Computed values

formula	space group	system	theory	remark	result
L21 ScNi2Sn	-	-	r2SCAN meta-GGA	-	highest phonon frequency ω_max 258 cm⁻¹; average phonon frequency 155 cm⁻¹; Debye temperature from the mean phonon frequency 297 K; widest phononic band gap 53 cm⁻¹; zero-point vibrational energy (ZPVE) 28.8 meV/atom; constant-volume specific heat capacity at 298 K 0.337 J/g·K
Au1 Pd4 Sn3 Sr2	P-4m2	-	r2SCAN meta-GGA	-	Sn 5p orbital occupancy per atom 3.0; tin 5p band centre (filled states only, Fermi level at zero) -2.75 eV
Cu2 Ga3 La1	P6/mmm	-	r2SCAN meta-GGA	-	bandwidth of hyperbolic dispersion 0.00 eV; ⟨ε_2^inter⟩ (800–2500 nm) 29
In2 La6 Y1	C2/m	-	r2SCAN meta-GGA	-	density of states at the Fermi level 0.90 per eV per atom
C4 Mo1 Sc2 V1	R-3m	(01-18) facet	r2SCAN meta-GGA	-	work function Φ 3.50 eV
GeF4 (germanium tetrafluoride)	I-43m	-	rev-vdW-DF2	-	Poisson's ratio ν_H in the Hill approximation 0.323
Cs1 Ir1 Os1 P2	I-4m2	-	r2SCAN meta-GGA	-	E_f -0.68 eV atom⁻¹
Ba4 N4 Ti1	P-1	substitutional La impurity at the Ba site, Wyckoff site 2i, x = 0.21, y = 0.01, z = 0.06	r²SCAN with HSE06 band edges	further charges may be stable	(+/0) donor level below the conduction band 0.02 eV
Ca3 Mg1 N6 Pa2	C2/m	-	r2SCAN meta-GGA	-	electron effective mass along c 0.52 m₀; electron mass parallel to the b-axis 0.83 m₀; effective electron mass along a* 4.9 m₀
CuPt2S4	P2/m	holes	r²SCAN+SOC	The undoped crystal's own electrons and holes change the coefficient by 10 μV/K or more up to 10¹⁹ per cm³ at 600 K and up to 10²⁰ at 900 K, and the second set's often at heavier doping and lower temperature too. Those values, of which some even have their sign reversed, hang on the gap, and on giving electrons and holes the same relaxation time. r2SCAN usually makes a gap too narrow. HSE06 gives these bands a gap of 0.98 eV	thermoelectric power (TEP) at 900 K with doping of 1e+18 per cubic centimetre -83 μV K⁻¹; thermoelectric power (TEP) at 900 K with doping of 1e+19 per cubic centimetre -3 μV K⁻¹; thermoelectric power (TEP) at 900 K with doping of 1e+20 per cubic centimetre 269 μV K⁻¹; thermoelectric power (TEP) at 900 K with doping of 1e+21 per cubic centimetre 142 μV K⁻¹
In1 La2 Rh4 Sn3	P-4m2	-	r2SCAN meta-GGA	-	La 5d orbital occupancy per atom 2.0; lanthanum 5d band centre (filled states only, Fermi level at zero) -2.35 eV; La 4f orbital occupancy per atom 0.2; lanthanum 4f band centre (filled states only, Fermi level at zero) -1.65 eV; Rh 4d orbital occupancy per atom 8.5; rhodium 4d band centre (filled states only, Fermi level at zero) -2.39 eV
Rb2NpS4	I4/mmm	-	HSE06 hybrid DFT	-	computed band-gap energy 1.00 eV